KCoIrCl<sub>6</sub> in C2, no. 5 by r²SCAN+U+rVV10 -> sizes of spin moments (with spin-orbit coupling, Co) 2.67 μB, net spin moment (with spin-orbit coupling) 3.00 μB per formula unit
Fr<sub>3</sub>Cu<sub>2</sub>Cl<sub>6</sub> in I4/mmm, no. 139 by r²SCAN+rVV10 -> sizes of spin moments (with spin-orbit coupling, Cu) 0.24 μB